Within revTPSS, AlRuCo (I4mm, No. 107) is found to have a magnetization M of 0.7 Bohr magnetons per atom.
Within HSE06 hybrid DFT, Mo₂Li₂RbCsO₈ (P3, No. 143) is found to have a heat of formation of -2.2 eV atom⁻¹.
Within r2SCAN with HSE06 band edges, Ta/ZnSe(001) (remark: this method failed a lab check: a barrier's change between two contacts on one III–V crystal; this method failed a lab check: a barrier's change between two nitrides or other such compounds on Si or Ge) is found to have an n-SBH of 1.30 eV and a p-SBH of 0.99 eV.
Within r2SCAN meta-GGA, Pt₂Rh₆Ru₃ (P1̄, No. 2) is found to have a mean Bader atomic volume of ruthenium of 13.4 Å^3, a mean Bader atomic volume of rhodium of 13.6 Å^3 and a mean Bader atomic volume of platinum of 15.7 Å^3.
Ti₈MgO₁₆ (P1, No. 1) was studied in HSE06 hybrid DFT, where its largest absolute integrated magnetization in any Ti atomic sphere equals 0.63 μ_B.
Within HSE06 with spin–orbit coupling, free carriers (electrons) in chalcopyrite SnBeAs₂ (I4̄2d, No. 122) is found to have a max. power factor/τ (T = 300 K) of 16 ×10¹⁰ W/(m K² s), a max. power factor/τ (T = 600 K) of 59 ×10¹⁰ W/(m K² s) and a max. power factor/τ (T = 900 K) of 110 ×10¹⁰ W/(m K² s).
CaRh6As4 (P-6m2) was studied in r2SCAN meta-GGA, where its ε′(633 nm) equals 6.4 and its ε2 at 633 nm equals 20.
Within r2SCAN meta-GGA, BaSi2O5 (C2/c) is found to have a square root of the per-axis mean-square displacement (MSD) of Ba at 298 K of 0.100 angstrom, a square root of the per-axis mean-square displacement (MSD) of Si at 298 K of 0.083 angstrom and a square root of the per-axis mean-square displacement (MSD) of O at 298 K of 0.116 angstrom.
Within HSE06 hybrid DFT, Mn₂LiNa₃O₆ (C2/m, No. 12) is found to have a calculated lowest direct bandgap of 3.79 eV.
The (101) surface plane of Al₅Ni₂Co₃ (P4/mmm, No. 123) (t_film = 11.1 Å) was studied in DFT (PBEsol), where its workfunction equals 4.2 eV.
The (001) surface plane of monoclinic double perovskite strontium yttrium niobate (outermost layer O, subsurface 2 Sr, from the bulk band edges) was studied in r2SCAN meta-GGA, where its surface ionization energy equals 4.5 eV.
Co3Al2Si3O12 (Ia-3d) was studied in rev-vdW-DF2 (remark: in its own antiferromagnetic order), where its magnetization M equals 0.0 Bohr magnetons per atom.
Within r2SCAN+rVV10, C₁₆H₁₄N₄O₂S (P1̄, No. 2) is found to have an electron effective mass mn* (density of states) of 6.6 m_e, an effective density of states for electrons at T = 300 K of 4.3e+20 cm⁻³, an E_CB2 − E_CB1 of 0.00 eV, a mh of 11 m_e, a density of states effective mass of holes of 7.0 m_e and a NV (300 K) of 4.6e+20 cm⁻³.
GeS2 (Pna21) was studied in DFT (PBEsol), where its static dielectric constant equals 10.
Within r2SCAN meta-GGA, Sb at infinite dilution in L21 MnCo₂Si (remark: it replaces Si; with a chemical potential of -1.51 eV for the replaced atom) is found to have a solution enthalpy referenced to the pure solute element of 0.35 eV.
Within r2SCAN meta-GGA, AlZn₂Ti₃ (P4/mmm, No. 123) is found to have a single-crystal elastic constant C11 of 209 GPa, a single-crystal elastic constant C12 of 47.0 GPa, a single-crystal elastic constant C13 of 89.5 GPa, a single-crystal elastic constant C33 of 173 GPa, a single-crystal elastic constant C44 of 112 GPa and a single-crystal elastic constant C66 of 48.1 GPa.